DFT results

r2SCAN+rVV10 predicts that antifluorite Na2Se has a nearest-neighbour Na–Se distance of 2.92 angstrom. r2SCAN+rVV10 gives Br6 Cd1 Na2 Sn1 in R3, #146 a nearest-neighbour Cd–Br distance of 2.74 angstrom, a nearest-neighbour Na–Br distance of 2.88 angstrom and a nearest-neighbour Sn–Br distance of 2.91 angstrom. r2SCAN+rVV10 predicts that F1 H5 N1 O3 P1 in P-1, #2 has a nearest-neighbour H–O distance of 1.01 angstrom, a nearest-neighbour N–H distance of 1.02 angstrom, a nearest-neighbour P–O distance of 1.49 angstrom and a nearest-neighbour P–F distance of 1.58 angstrom. r²SCAN predicts that F11 Zn1 Zr2 in C2/c, #15 has a nearest-neighbour Zn–F distance of 2.01 angstrom, a nearest-neighbour Zr–F distance of 2.01 angstrom and a shortest F–F bond length of 2.12 angstrom.